- Ba2YPuS6 (P21/c): r²SCAN+rVV10 sizes of spin moments (with spin-orbit coupling, Pu) 3.18 μB
- PuU2Cs2Te6 (C2/m, No. 12): r²SCAN+rVV10 sizes of spin moments (with spin-orbit coupling, U) 2.35 μB, sizes of spin moments (with spin-orbit coupling, Pu) 4.78 μB, net spin moment (with spin-orbit coupling) 9.65 μB per formula unit
- PuMnKTe3 (P21/m, No. 11): r²SCAN+rVV10 sizes of spin moments (with spin-orbit coupling, Mn) 4.23 μB, sizes of spin moments (with spin-orbit coupling, Pu) 4.75 μB, net spin moment (with spin-orbit coupling) 4.85 μB per formula unit
- PuN3O6 (R3m, No. 160): r2SCAN meta-GGA sizes of spin moments (with spin-orbit coupling, Pu) 4.31 μB
- OsBaO4I (C2/m, No. 12): r²SCAN+rVV10 sizes of spin moments (with spin-orbit coupling, Os) 0.27 μB
- Am2SrK3O6 (C2/m, No. 12): r2SCAN meta-GGA sizes of spin moments (with spin-orbit coupling, Am) 4.85 μB, net spin moment (with spin-orbit coupling) 10.66 μB per formula unit
- CrCmOS2 (C2/m, No. 12): r2SCAN meta-GGA sizes of spin moments (with spin-orbit coupling, Cm) 6.15 μB
- IrNi2 (Pnma, No. 62): r2SCAN meta-GGA sizes of spin moments (with spin-orbit coupling, Ir) 0.66 μB, net spin moment (with spin-orbit coupling) 2.22 μB per formula unit
- Pt4NiFe (Cmmm, No. 65): r2SCAN meta-GGA sizes of spin moments (with spin-orbit coupling, Fe) 3.46 μB, sizes of spin moments (with spin-orbit coupling, Ni) 1.05 μB, sizes of spin moments (with spin-orbit coupling, Pt) 0.37 μB, net spin moment (with spin-orbit coupling) 5.79 μB per formula unit
- ThCoBr (P-3m1, No. 164): r²SCAN+rVV10 sizes of spin moments (with spin-orbit coupling, Co) 0.50 μB
- UGa2NaI8 (P2/m, No. 10): r²SCAN+U sizes of spin moments (with spin-orbit coupling, U) 2.08 μB
- Mn4TaSc (R3m, No. 160): r2SCAN meta-GGA sizes of spin moments (with spin-orbit coupling, Sc) 0.27 μB, sizes of spin moments (with spin-orbit coupling, Ta) 0.70 μB, sizes of spin moments (with spin-orbit coupling, Mn) 2.73 μB, net spin moment (with spin-orbit coupling) 4.19 μB per formula unit
- LiCm2OsO6 (P21/c, No. 14): r2SCAN meta-GGA sizes of spin moments (with spin-orbit coupling, Cm) 6.15 μB, sizes of spin moments (with spin-orbit coupling, Os) 1.26 μB, net spin moment (with spin-orbit coupling) 10.75 μB per formula unit
- MnSn3S6 (P21/m): r2SCAN meta-GGA sizes of spin moments (with spin-orbit coupling, Mn) 4.20 μB
- VMnRuPt (Pmmm): r2SCAN meta-GGA sizes of spin moments (with spin-orbit coupling, V) 1.29 μB, sizes of spin moments (with spin-orbit coupling, Mn) 3.62 μB, sizes of spin moments (with spin-orbit coupling, Ru) 0.59 μB, net spin moment (with spin-orbit coupling) 2.94 μB per formula unit
- Zr4CoNiSb2 (Pm): r2SCAN meta-GGA sizes of spin moments (with spin-orbit coupling, Co) 1.25 μB
- TaNpRbO6 (Imma, No. 74): r²SCAN+U sizes of spin moments (with spin-orbit coupling, Np) 0.97 μB
- BaNi5Sn2 (Immm): r2SCAN meta-GGA sizes of spin moments (with spin-orbit coupling, Ni) 0.10 μB, net spin moment (with spin-orbit coupling) 0.48 μB per formula unit
- NpTl2Cl4F2 (C2/m, No. 12): r²SCAN+rVV10 sizes of spin moments (with spin-orbit coupling, Np) 2.38 μB, net spin moment (with spin-orbit coupling) 2.87 μB per formula unit
- AcCmZr2O7 (Imma, No. 74): r2SCAN meta-GGA sizes of spin moments (with spin-orbit coupling, Cm) 6.16 μB
- TlOsF6 (R-3m): r2SCAN meta-GGA sizes of spin moments (with spin-orbit coupling, Os) 1.36 μB
- NpRb2Br4F2 (C2/m, No. 12): r²SCAN+U sizes of spin moments (with spin-orbit coupling, Np) 2.40 μB, net spin moment (with spin-orbit coupling) 2.87 μB per formula unit
- CsScAmSe5 (Cmcm): r²SCAN+rVV10 sizes of spin moments (with spin-orbit coupling, Am) 5.54 μB
- FeNiPt (Cm): r2SCAN meta-GGA sizes of spin moments (with spin-orbit coupling, Fe) 3.22 μB, sizes of spin moments (with spin-orbit coupling, Ni) 0.84 μB, sizes of spin moments (with spin-orbit coupling, Pt) 0.39 μB, net spin moment (with spin-orbit coupling) 4.27 μB per formula unit